Calculated properties

TaW₂Co₂ (#139) / PBE / unit cell volume (Z = 2): 143.2 Å³
CoCu (#38) / PET-OMat-S (machine-learned potential) / volume of the conventional unit cell (Z = 6): 136.1 Å³ / volume per atom: 11.35 Å³
CaLa₂HfO₆ (#148) / r2SCAN / cell volume V (hexagonal axes, Z = 3): 439.9 Å³ / volume per atom: 14.66 Å³
LiCuAg₂Cl₄ (#121) / PBEsol / unit cell volume: 357.2 Å³ / number of atoms in the cell: 16
carbon (C) (#166) / r2SCAN+rVV10 / unit cell volume (hexagonal axes): 107.0 Å³ / number of atoms in the cell: 12
Hf₄CN (#119) / PBEsol / unit cell volume (12 atoms): 187.9 Å³ / volume per atom: 15.66 Å³
Sr₃Fe₂O₆ (#167) / r2SCAN+U / cell volume V (hexagonal axes, 66 atoms): 882.4 Å³
In3Al4P7 (R3m) / GFN1-xTB (tight binding) / unit cell volume (hexagonal axes, 42 atoms): 986.8 Å³ / volume per atom: 23.50 Å³
LiGeSbTe₃ (#144) / r2SCAN+rVV10 / conventional cell volume: 511.2 Å³ / number of formula units Z: 3
rubidium tungstate (Rb₂WO₄) (#11) / PBE / cell volume V (14 atoms): 405.7 Å³
P₃Cl (#36) / LDA / volume of the conventional unit cell (Z = 4): 302.4 Å³
Zr₄Fe₃RuCo₁₆ (#215) / MACE-MPA-0 (machine-learned potential) / cell volume (24 atoms): 311.4 Å³